DFT results

Task: estimate the DFT (r2SCAN) result for a self-trapped hole in ZB AsGa (remark: no self-trapped carrier was found).
Answer: polaron stabilization energy 0.00 eV

Q: What does r2SCAN+rVV10 give for a self-trapped hole in tetragonal As₂OSr₄ (I4/mmm) (remark: no self-trapped carrier was found)?
A: The polaron stabilization energy is 0.00 eV.

Q: What does r2SCAN+rVV10 give for a self-trapped electron in monoclinic C₁₂H₆Li₂O₄ (P2₁/c) (remark: the carrier may be free)?
A: The polaron stabilization energy is 0.20 eV.

Q: What does r2SCAN+rVV10 give for a self-trapped electron in cristobalite-like GeSe₂ (I4̄2d)?
A: The polaron stabilization energy is 0.02 eV, the trap level below the conduction band edge is 0.74 eV and the energy cost of the lattice distortion is 0.72 eV.

Q: What does DFT (r2SCAN) give for a self-trapped electron in orthorhombic LaP₆Si₂ (Cmc2₁) (remark: no self-trapped carrier was found)?
A: The polaron stabilization energy is 0.00 eV.

Q: What does DFT (r2SCAN) give for a self-trapped electron in SrGa2O4 (P21) (remark: no self-trapped carrier was found)?
A: The polaron stabilization energy is 0.00 eV.

Q: What does r2SCAN+rVV10 give for a self-trapped hole in orthorhombic HgSe₂Zn (Pna2₁) (remark: no self-trapped carrier was found)?
A: The polaron stabilization energy is 0.00 eV.

Q: What does r2SCAN+rVV10 give for a self-trapped hole in monoclinic P₂S₇ (P2₁/c)?
A: The polaron stabilization energy is 0.07 eV, the E_t − E_v is 0.79 eV and the energy cost of the lattice distortion is 0.72 eV.

Task: estimate the r2SCAN+rVV10 result for a self-trapped hole in hexagonal MoSe₁₆W₇ (P6̄m2) (remark: no self-trapped carrier was found).
Answer: polaron stabilization energy 0.00 eV

Task: estimate the DFT (r2SCAN) result for a self-trapped hole in cubic RuSe₂ (Pa3̄) (remark: no self-trapped carrier was found).
Answer: polaron stabilization energy 0.00 eV

Q: What does DFT (r2SCAN) give for a self-trapped electron in monoclinic Ag₃P₁₁ (Cm) (remark: no self-trapped carrier was found)?
A: The polaron stabilization energy is 0.00 eV.

Task: estimate the DFT (r2SCAN) result for a self-trapped hole in orthorhombic AlK₂LiP₂ (Ibam) (remark: no self-trapped carrier was found).
Answer: polaron stabilization energy 0.00 eV

Q: What does DFT (r2SCAN) give for a self-trapped electron in LiBa2ReN4 (P21/m) (remark: no self-trapped carrier was found)?
A: The polaron stabilization energy is 0.00 eV.

Task: estimate the DFT (r2SCAN) result for a self-trapped electron in rhombohedral LuNaS₂ (R3̄m) (remark: no self-trapped carrier was found).
Answer: polaron stabilization energy 0.00 eV

Task: estimate the DFT (r2SCAN) result for a self-trapped hole in monoclinic BeLiN (P2₁/c).
Answer: polaron stabilization energy 0.07 eV, E_t − E_v 0.99 eV and energy cost of the lattice distortion 0.92 eV

Q: What does DFT (r2SCAN) give for a self-trapped electron in monoclinic Ga₄MgO₇ (C2/c) (remark: no self-trapped carrier was found)?
A: The polaron stabilization energy is 0.00 eV.